First-principles data

At the r2SCAN+rVV10 level, francium gallium selenide (FrGaSe2) (C2/c) shows a unit cell volume of 550.7 Å³ and a number of formula units Z of 4.
At the DFT-PBE level, lead gallium oxide (PbGa2O4) (Cc) shows a unit cell volume (Z = 4) of 444.2 Å³.
At the DFT-r2SCAN level, ordered Cs0.5Na0.5B5O9H2 (Pc) shows a unit cell volume (68 atoms) of 738.5 Å³.
According to DFT-r2SCAN, the Ba-Mg-Zn-In compound Ba2Mg4Zn3In (P-4m2) has a unit cell volume (Z = 1) of 272.4 Å³.